Simulation summary

Task: estimate the TDDFT on the F centre (PBE0, in an embedded cluster) result for LiCl [P63mc].
Answer: TDDFT mean energy of the F-centre absorption band 3.24 eV, TD-DFT energy of the lowest component of the F-centre absorption band 3.22 eV and TD-DFT splitting of the F-centre absorption band 0.06 eV